Computed values

tetragonal HfO2 / r2SCAN meta-GGA / unit cell volume (Z = 2) 66.56 Å³